Simulation summary

With r²SCAN, we obtain for GaCuBaP<sub>2</sub> in Pmc2<sub>1</sub>, orthorhombic a magnetic moment per formula unit of 0.00 μB.

With HSE06, we obtain for ULiO<sub>3</sub> in R-3c, rhombohedral (remark: another spin order may be lower) a magnetic moment of 1.0 μB per formula unit.

With r²SCAN, we obtain for Hf<sub>2</sub>Sc<sub>2</sub>C<sub>3</sub>N in R-3m, rhombohedral a total magnetic moment of 0.00 μB per formula unit.

Calculations on Fr2RhF5 in P4/mmm with r2SCAN-L yield a magnetic moment of 0.00 μB/formula unit.

With LAK, we obtain for wüstite (FeO) (remark: in its own antiferromagnetic order) a magnetic moment of 0.00 μB/formula unit.

With r²SCAN, we obtain for Sr<sub>5</sub>As<sub>2</sub>O<sub>2</sub> in Ima2, orthorhombic a total magnetization per formula unit of 0.00 μB.

With LDA, we obtain for KV2Br2Cl4 in C2 (remark: another spin order may be lower) a net magnetic moment of 5.00 μB per formula unit.

Calculations on Sn<sub>2</sub>Rh<sub>2</sub>Sr<sub>3</sub> in Pbcm, orthorhombic with r²SCAN yield a net magnetic moment of 0.00 μB per formula unit.

Calculations on In<sub>2</sub>AgLi in Fm-3m, cubic with r²SCAN yield a total spin moment of 0.00 μB/formula unit.

Calculations on Dy<sub>8</sub>Ge<sub>5</sub>C<sub>2</sub> in I-4, tetragonal with r²SCAN (remark: 4f moments left out) yield a total spin moment of 0.00 μB per formula unit.

Calculations on In<sub>23</sub>Sc<sub>8</sub>Sr in P4/mmm, tetragonal with r²SCAN yield a magnetic moment of 0.00 μB per formula unit.

With TPSSh, we obtain for MnNbRb<sub>2</sub>F<sub>6</sub> in Fm-3m, cubic (remark: doubtful: a reported test of magnetic order or of stability may not show what is said of it; another spin order may be lower) a total magnetic moment per formula unit of 2.0 μB.